Calculated properties

Crystal & Space group & Case & Method & Remark & Effective mass of electrons [m_0] \\
\hline
PaAgTlTe$_{3}$ & Cmcm, #63 & - & r2SCAN+rVV10 & - & 4.00 \\
SbOCl$_{2}$Br & C2/m, #12 & - & r2SCAN+D3(BJ) & - & 1.18 \\
TlRbB$_{2}$Br$_{8}$ & R$\bar{3}$, #148 & - & r2SCAN+rVV10 & - & 1.60 \\
ScRb$_{2}$F$_{5}$ & C2/m, #12 & - & r2SCAN meta-GGA & - & 6.20 \\
C40 WSi$_{2}$ & - & - & HSE06 with spin-orbit coupling where it matters, over all directions & - & 0.43 \\
PtSnCa$_{2}$O$_{6}$ & C2/m, #12 & - & DFT (PBEsol) & doubtful & 1.15 \\
WSSe & Pmma, #51 & two-dimensional (2D) nanosheet, thickness of 4 layers & HSE06+D3(BJ) & doubtful & 0.42 \\
C12H15ClO3 & P-1 & - & r2SCAN+rVV10 & - & 16.00 \\
AlGa$_{7}$Sb$_{8}$ & F$\bar{4}$3m, #216 & - & r2SCAN+rVV10 & - & 0.05 \\
YLi$_{3}$I$_{6}$ & C2, #5 & - & r2SCAN+rVV10 & - & 1.20 \\
Bi$_{4}$PaLaCa$_{2}$ & P2/m, #10 & - & r2SCAN+rVV10 & - & 3.40 \\
Al$_{2}$In$_{3}$P$_{4}$As & R3m, #160 & - & LAK & - & 0.39 \\
C6H11AlCl2O & P-1 & - & r2SCAN+rVV10 & - & 1.70 \\
AuAgCs$_{6}$Se$_{2}$ & P$\bar{6}$m2, #187 & - & DFT (PBEsol) & - & 0.54 \\
In4AlP4As & R3m & -2% biaxial strain in the (11-20) plane & r2SCAN meta-GGA & - & 0.10 \\
Tm3CuSiS7 & P63, No. 173 & - & r2SCAN meta-GGA & - & 0.84 \\
TaLa$_{2}$KS$_{4}$O$_{2}$ & P$\bar{1}$, #2 & - & r2SCAN+D3(BJ)-ATM & - & 0.77 \\
Mg$_{5}$Hg$_{3}$S$_{5}$Se$_{3}$ & P3m1, #156 & - & r2SCAN meta-GGA & - & 0.14 \\
KMgPuBr6 & P-31c & - & r2SCAN+rVV10 & - & 48.00 \\
Ga$_{3}$ScY$_{2}$O$_{9}$ & P6$_{3}$, #173 & - & r2SCAN meta-GGA & - & 0.40 \\
SnZnS$_{3}$ & R$\bar{3}$, #148 & - & DFT-LDA & - & 0.12 \\
VCu$_{3}$Se$_{2}$Te$_{2}$ & R3m, #160 & - & DFT-LDA & doubtful & 1.56 \\
AgTlS & P4/nmm, #129 & - & DFT (PBEsol) & - & 0.14 \\
Sr$_{2}$BN$_{2}$H & R$\bar{3}$m, #166 & - & HLE17 & doubtful & 2.78 \\